Computed values

r2SCAN+rVV10 run on PuHfCl6 (space group C2/m) finished: states at the Fermi level = 0.20 per eV per atom